First-principles data

With PET-OMat-S (machine-learned potential), we obtain for CaBa3Te4 (P4/mmm) an arithmetic mean of the Voigt and Reuss shear moduli of 17.02 GPa, a modulus of elasticity (Hill average) of 42.84 GPa, an elastic stiffness c11 of 50.75 GPa, an elastic stiffness c12 of 27.37 GPa, an elastic stiffness c13 of 10.15 GPa and an elastic stiffness c33 of 69.11 GPa.

Calculations on PdPtBa4 (C2/m) with PET-OMat-S (machine-learned potential) yield an arithmetic mean of the Voigt and Reuss shear moduli of 6.99 GPa, a modulus of elasticity (Hill average) of 17.51 GPa, a Poisson's ratio from the Hill-averaged bulk and shear moduli of 0.253, a polycrystalline longitudinal elastic wave velocity vl of 2.055 km/s, an aggregate shear-wave velocity VS of 1.183 km/s and an elastic-constant Debye temperature TD of 108.3 K.

With PET-MAD-S 1.6 (machine-learned potential), we obtain for ScNaFr2Br2Cl4 (I4/mmm) an arithmetic mean of the Voigt and Reuss shear moduli of 12.31 GPa, a modulus of elasticity (Hill average) of 30.54 GPa, an elastic stiffness c11 of 38.60 GPa, an elastic stiffness c12 of 9.84 GPa, an elastic stiffness c13 of 8.23 GPa and an elastic stiffness c33 of 47.09 GPa.

Calculations on Zn4SnGeO8 (C2/m) with rigid-ion Morse (force field) yield an arithmetic mean of the Voigt and Reuss shear moduli of 63.03 GPa, a modulus of elasticity (Hill average) of 165.4 GPa, a frequency of the highest optical mode at Γ in the computed cell of 875.9 cm-1, a Poisson's ratio from the Hill-averaged bulk and shear moduli of 0.312, a polycrystalline longitudinal elastic wave velocity vl of 6.004 km/s and an aggregate shear-wave velocity VS of 3.137 km/s.

Calculations on CuRhCoTi (F-43m) with MACE-MPA-0 (machine-learned potential) yield an arithmetic mean of the Voigt and Reuss shear moduli of 45.91 GPa, a modulus of elasticity (Hill average) of 127.4 GPa, an elastic stiffness c11 of 209.6 GPa, an elastic stiffness c12 of 177.1 GPa, an elastic stiffness c44 of 89.05 GPa and a Poisson's ratio from the Hill-averaged bulk and shear moduli of 0.387.

With GAM, we obtain for Hg4SSe2Te (P-4m2) an arithmetic mean of the Voigt and Reuss shear moduli of 12.42 GPa, a modulus of elasticity (Hill average) of 33.15 GPa, an elastic stiffness c11 of 54.27 GPa, an elastic stiffness c12 of 17.99 GPa, an elastic stiffness c13 of 28.35 GPa and an elastic stiffness c33 of 42.11 GPa.

Calculations on Co2NbB2 (I4/mmm) with PET-OMat-S (machine-learned potential) yield an arithmetic mean of the Voigt and Reuss shear moduli of 155.1 GPa, a modulus of elasticity (Hill average) of 390.4 GPa, an elastic stiffness c11 of 404.5 GPa, an elastic stiffness c12 of 187.5 GPa, an elastic stiffness c13 of 198.0 GPa and an elastic stiffness c33 of 457.1 GPa.

With PET-MAD-S 1.6 (machine-learned potential), we obtain for Al3In2Sb5 (I-4m2) an arithmetic mean of the Voigt and Reuss shear moduli of 23.47 GPa, a modulus of elasticity (Hill average) of 60.39 GPa, an elastic stiffness c11 of 83.82 GPa, an elastic stiffness c12 of 21.54 GPa, an elastic stiffness c13 of 36.73 GPa and an elastic stiffness c33 of 67.20 GPa.

With PET-OMAD-S (machine-learned potential), we obtain for InGa3Al3Sb7 (R3m) an arithmetic mean of the Voigt and Reuss shear moduli of 25.64 GPa, a modulus of elasticity (Hill average) of 65.11 GPa, an elastic stiffness c11 of 86.16 GPa, an elastic stiffness c12 of 30.16 GPa, an elastic stiffness c13 of 24.41 GPa and an elastic stiffness c33 of 94.34 GPa.

Calculations on Cu2Mg2Ba (I4/mmm) with PET-OMat-S (machine-learned potential) yield an arithmetic mean of the Voigt and Reuss shear moduli of 15.49 GPa, a modulus of elasticity (Hill average) of 40.76 GPa, an elastic stiffness c11 of 51.44 GPa, an elastic stiffness c12 of 28.66 GPa, an elastic stiffness c13 of 29.39 GPa and an elastic stiffness c33 of 53.32 GPa.

Calculations on AuK5O2Se (P4/mmm) with DFT (r2SCAN) yield an arithmetic mean of the Voigt and Reuss shear moduli of 12.81 GPa, a modulus of elasticity (Hill average) of 33.23 GPa, an elastic stiffness c11 of 51.00 GPa, an elastic stiffness c12 of 8.04 GPa and an elastic stiffness c13 of 15.18 GPa.

Calculations on silver arsenide (Pmmn) with MACE-MPA-0 (machine-learned potential) yield an arithmetic mean of the Voigt and Reuss shear moduli of 15.50 GPa, a modulus of elasticity (Hill average) of 43.56 GPa, a Poisson's ratio from the Hill-averaged bulk and shear moduli of 0.405, a polycrystalline longitudinal elastic wave velocity vl of 3.280 km/s, an aggregate shear-wave velocity VS of 1.312 km/s and an elastic-constant Debye temperature TD of 167.7 K.

With SevenNet-0 (machine-learned potential), we obtain for Co4Ir2MoNb (C2) (2 + 2 superlattice) an arithmetic mean of the Voigt and Reuss shear moduli of 45.03 GPa, a modulus of elasticity (Hill average) of 125.9 GPa, a Poisson's ratio from the Hill-averaged bulk and shear moduli of 0.398, a polycrystalline longitudinal elastic wave velocity vl of 4.550 km/s, an aggregate shear-wave velocity VS of 1.871 km/s and an elastic-constant Debye temperature TD of 267.7 K.

With DFT (r2SCAN), we obtain for PbSr3O4 (Pm-3m) (on the lattice of Sr3CaO4) an arithmetic mean of the Voigt and Reuss shear moduli of 60.11 GPa, a modulus of elasticity (Hill average) of 154.4 GPa, an elastic stiffness c11 of 235.5 GPa, an elastic stiffness c12 of 61.61 GPa and an elastic stiffness c44 of 46.77 GPa.

With rVV10, we obtain for AgGaP2Se6 (C2) an arithmetic mean of the Voigt and Reuss shear moduli of 13.35 GPa, a modulus of elasticity (Hill average) of 34.91 GPa, a frequency of the highest optical mode at Γ in the computed cell of 416.8 cm-1 and a Poisson's ratio from the Hill-averaged bulk and shear moduli of 0.307.

Calculations on AlLaSeS (Pm) with PET-MAD-S 1.6+D3(BJ) (machine-learned potential) yield an arithmetic mean of the Voigt and Reuss shear moduli of 38.27 GPa, a modulus of elasticity (Hill average) of 94.40 GPa, a frequency of the highest optical mode at Γ in the computed cell of 388.8 cm-1, a Poisson's ratio from the Hill-averaged bulk and shear moduli of 0.233, a polycrystalline longitudinal elastic wave velocity vl of 4.694 km/s and an aggregate shear-wave velocity VS of 2.768 km/s.

With MACE-MPA-0 (machine-learned potential), we obtain for GaFeCr2N (P4/mmm) an arithmetic mean of the Voigt and Reuss shear moduli of 77.97 GPa, a modulus of elasticity (Hill average) of 201.1 GPa, an elastic stiffness c11 of 286.0 GPa, an elastic stiffness c12 of 71.57 GPa, an elastic stiffness c13 of 108.5 GPa and an elastic stiffness c33 of 285.9 GPa.

Calculations on GaInPAs (Pmm2) with DFT (r2SCAN) yield an arithmetic mean of the Voigt and Reuss shear moduli of 39.63 GPa, a modulus of elasticity (Hill average) of 99.99 GPa, a Poisson's ratio from the Hill-averaged bulk and shear moduli of 0.261, an empirically predicted hardness HV of 5.985 GPa and a polycrystalline longitudinal elastic wave velocity vl of 4.960 km/s.

Calculations on YZn3Cu2 (Cmmm) with PET-OMat-S (machine-learned potential) yield an arithmetic mean of the Voigt and Reuss shear moduli of 40.81 GPa, a modulus of elasticity (Hill average) of 106.0 GPa, a Poisson's ratio from the Hill-averaged bulk and shear moduli of 0.299, a polycrystalline longitudinal elastic wave velocity vl of 4.494 km/s, an aggregate shear-wave velocity VS of 2.407 km/s and an elastic-constant Debye temperature TD of 316.3 K.

Calculations on BiAlSe2 (C2/c) with MACE-MPA-0 (machine-learned potential) yield an arithmetic mean of the Voigt and Reuss shear moduli of 15.00 GPa, a modulus of elasticity (Hill average) of 41.51 GPa, a frequency of the highest optical mode at Γ in the computed cell of 303.4 cm-1, a Poisson's ratio from the Hill-averaged bulk and shear moduli of 0.384, a polycrystalline longitudinal elastic wave velocity vl of 3.537 km/s and an aggregate shear-wave velocity VS of 1.536 km/s.

Calculations on GaNi2V (P2_1/m) with SevenNet-l3i5 (machine-learned potential) yield an arithmetic mean of the Voigt and Reuss shear moduli of 41.74 GPa, a modulus of elasticity (Hill average) of 115.3 GPa, a Poisson's ratio from the Hill-averaged bulk and shear moduli of 0.382, a polycrystalline longitudinal elastic wave velocity vl of 5.180 km/s, an aggregate shear-wave velocity VS of 2.266 km/s and an elastic-constant Debye temperature TD of 331.3 K.

Calculations on ZnIr2Mn (Fm-3m) with MACE-MPA-0 (machine-learned potential) (remark: not the ground state) yield an arithmetic mean of the Voigt and Reuss shear moduli of 90.74 GPa, a modulus of elasticity (Hill average) of 239.5 GPa, an elastic stiffness c11 of 277.0 GPa, an elastic stiffness c12 of 194.0 GPa, an elastic stiffness c44 of 152.1 GPa and a Poisson's ratio from the Hill-averaged bulk and shear moduli of 0.320.

With MACE-MPA-0 (machine-learned potential), we obtain for In5P3As2 (C2) an arithmetic mean of the Voigt and Reuss shear moduli of 25.76 GPa, a modulus of elasticity (Hill average) of 68.02 GPa, a Poisson's ratio from the Hill-averaged bulk and shear moduli of 0.320, an empirically predicted hardness HV of 3.889 GPa, a polycrystalline longitudinal elastic wave velocity vl of 4.464 km/s and an aggregate shear-wave velocity VS of 2.295 km/s.

Calculations on Pt3RhLa2Si4 (P-4m2) with hybrid DFT (HSE06) yield an arithmetic mean of the Voigt and Reuss shear moduli of 74.97 GPa, a modulus of elasticity (Hill average) of 194.3 GPa, an elastic stiffness c11 of 259.3 GPa, an elastic stiffness c12 of 93.82 GPa, an elastic stiffness c13 of 122.2 GPa and an elastic stiffness c33 of 234.8 GPa.

With PET-MAD-S 1.6 (machine-learned potential), we obtain for Sn2La2ZnMg (Immm) an arithmetic mean of the Voigt and Reuss shear moduli of 24.88 GPa, a modulus of elasticity (Hill average) of 63.81 GPa, a Poisson's ratio from the Hill-averaged bulk and shear moduli of 0.282, a polycrystalline longitudinal elastic wave velocity vl of 3.677 km/s, an aggregate shear-wave velocity VS of 2.025 km/s and an elastic-constant Debye temperature TD of 222.4 K.

With DFT-LDA, we obtain for Al2GaFe3 (P4/mmm) an arithmetic mean of the Voigt and Reuss shear moduli of 113.0 GPa, a modulus of elasticity (Hill average) of 286.9 GPa, an elastic stiffness c11 of 299.5 GPa, an elastic stiffness c12 of 160.1 GPa, an elastic stiffness c13 of 162.0 GPa and an elastic stiffness c33 of 298.9 GPa.

With PET-OMat-S (machine-learned potential), we obtain for WTaCo8Al2 (P3m1) an arithmetic mean of the Voigt and Reuss shear moduli of 80.39 GPa, a modulus of elasticity (Hill average) of 211.9 GPa, an elastic stiffness c11 of 325.5 GPa, an elastic stiffness c12 of 136.6 GPa, an elastic stiffness c13 of 121.2 GPa and an elastic stiffness c33 of 337.1 GPa.

Calculations on InRuZrSc (P4mm) with DFT (PBEsol) yield an arithmetic mean of the Voigt and Reuss shear moduli of 59.97 GPa, a modulus of elasticity (Hill average) of 153.5 GPa, an elastic stiffness c11 of 232.0 GPa, an elastic stiffness c12 of 56.11 GPa, an elastic stiffness c13 of 91.19 GPa and an elastic stiffness c33 of 130.2 GPa.

Calculations on Cd2GeSe4 (I-42m) with DFT (PBEsol) yield an arithmetic mean of the Voigt and Reuss shear moduli of 13.18 GPa, a modulus of elasticity (Hill average) of 34.32 GPa, an elastic stiffness c11 of 42.51 GPa, an elastic stiffness c12 of 16.91 GPa and an elastic stiffness c13 of 25.66 GPa.

Calculations on SnFeRuZr (F-43m) with MACE-MPA-0 (machine-learned potential) yield an arithmetic mean of the Voigt and Reuss shear moduli of 86.17 GPa, a modulus of elasticity (Hill average) of 222.8 GPa, an elastic stiffness c11 of 260.0 GPa, an elastic stiffness c12 of 138.8 GPa, an elastic stiffness c44 of 109.1 GPa and a Poisson's ratio from the Hill-averaged bulk and shear moduli of 0.293.

With SevenNet-0 (machine-learned potential), we obtain for half-Heusler zirconium nickel tin (F-43m) an arithmetic mean of the Voigt and Reuss shear moduli of 30.05 GPa, a modulus of elasticity (Hill average) of 83.01 GPa, an elastic stiffness c11 of 169.8 GPa, an elastic stiffness c12 of 89.70 GPa, an elastic stiffness c44 of 24.77 GPa and a Poisson's ratio from the Hill-averaged bulk and shear moduli of 0.381. Experiment gives it a shear modulus of 85 GPa (half-Heusler, isotropic polycrystal, printed as c44, RUS), a Young's modulus of 187.7 GPa (half-Heusler, polycrystal, RUS) and a Poisson's ratio of 0.262 (half-Heusler, polycrystal, PECS sintered).

Calculations on Na9NTe3 (Pm-3m) with PET-MAD-S 1.6 (machine-learned potential) yield an arithmetic mean of the Voigt and Reuss shear moduli of 15.67 GPa, a modulus of elasticity (Hill average) of 38.36 GPa, an elastic stiffness c11 of 40.84 GPa, an elastic stiffness c12 of 14.33 GPa, an elastic stiffness c44 of 17.52 GPa and a Poisson's ratio from the Hill-averaged bulk and shear moduli of 0.224.